DFT results

Crystal	Symmetry	Theory	Result
Ag3Se8SnY3	R-3m, rhombohedral	r²SCAN+rVV10	volume of the conventional unit cell (hexagonal axes) 1124 Å³; number of atoms in the cell 45
CdMg3Se4	R-3m, rhombohedral	PET-OMAD-S (machine-learned potential)	volume of the conventional unit cell (hexagonal axes) 498.9 Å³; number of formula units Z 3
Au4Cs3I2Rb3	C2/m, monoclinic	MACE-MPA-0 (machine-learned potential)	volume of the conventional unit cell 1178 Å³; number of formula units Z 2
N2RuTa	P-6, hexagonal	PBE	volume of the conventional unit cell 133.4 Å³; number of formula units Z 3